monoclinic RbCr3O5 [C2/m] by r²SCAN+U => cell volume V 421.9 Å³, number of atoms in the cell 36
orthorhombic TaCu5 [Cmmm] by PBEsol => cell volume V (12 atoms) 150.7 Å³
tetragonal CaLaO2 [I41/amd] by r2SCAN => cell volume V 249.4 Å³, number of atoms in the cell 16, volume per atom 15.59 Å³
orthorhombic Cs4Mg3F10 [Cmce] by r2SCAN => cell volume V 1216 Å³, number of atoms in the cell 68, volume per atom 17.88 Å³